DFT results

According to r2SCAN+rVV10 with HSE06 band edges, the Zr_In defect in wurtzite InAs in P6_3mc, No. 186 (defect formation energy minimized over growth conditions) has a formation energy (E_F = E_g/2) of 1.41 eV.
At the r2SCAN+rVV10 with HSE06 band edges level, the Sb_Ge defect in tetragonal MgGeSb2 in I-42d, No. 122 (defect formation energy minimized over growth conditions) shows a formation energy (E_F = E_g/2) of 0.60 eV.
At the r2SCAN+rVV10 with HSE06 band edges level, F on O's site in Hg(NO3)(OH) in P21/c (site 4e at 0.11 0.63 0.9, in equilibrium with the phases into which the crystal would decompose) shows a formation energy (E_F = E_g/2) of 1.13 eV.
According to r2SCAN with HSE06 band edges, La on Hg's site in Cu6Hg3As4S12 in R3 (in the growth that favours it most) has a formation energy (E_F = E_g/2) of 1.74 eV.
According to r2SCAN with HSE06 band edges, the S_O defect in rhombohedral LaSb5O12 in R-3m, No. 166 (lattice site 18h, frac. coords 0.13 0.87 0.72, in the growth limit where the defect forms most readily) (remark: further charges may be stable) has a formation energy (E_F = E_g/2) of 1.57 eV.
At the r2SCAN with HSE06 band edges level, the C_O defect in rhombohedral RbZr2(PO4)3 in R-3c, No. 167 (Wyckoff position 36f (0.05, 0.21, 0.2), at the chemical potential limit most favorable to the defect) (remark: further charges may be stable) shows a formation energy (E_F = E_g/2) of 4.42 eV.
At the r2SCAN with HSE06 band edges level, S vacancy in Cu3SbS4 in Pmn21 (site 2a at 0 0.18 0.64, in the growth that favours it most) (remark: further charges may be stable) shows a formation energy (E_F = E_g/2) of 0.73 eV.
According to r2SCAN with HSE06 band edges, the Mn_Li defect in rhombohedral Li2TaNbO6 in R3, No. 146 (3a site (0, 0, 0), most favorable growth conditions for the defect) (remark: further charges may be stable) has a formation energy (E_F = E_g/2) of -1.77 eV.